Q: What does r2SCAN+rVV10 give for Pt(111) on Li2SiO3(100) (lithium metasilicate structure) (remark: this method failed a lab check: a work of adhesion's change between two substrates)?
A: The ideal work of separation (W_sep) is 0.59 J m-2, the work of adhesion (limited to the metal's work of cohesion) is 0.59 J m-2 and the equilibrium contact angle is 136 degrees.

Q: What does r2SCAN+rVV10 give for Al4C3(0001) grown on ThO2(111)?
A: The separation work is 0.815 J m-2, the shortest film–substrate distance is 1.94 Å and the interface dipole is 0.884 eV.

Q: What does r2SCAN+rVV10 give for Fm-3m NdN(100) on Pnma Cs2S(100)?
A: The separation work is 0.31 J m-2, the shortest film–substrate distance is 3.08 Å and the interface dipole is 1.91 eV.

Task: estimate the r2SCAN+rVV10 result for Pt(110) grown on MnF2(100) (remark: this method failed a lab check: work of separation).
Answer: separation work 0.93 J m-2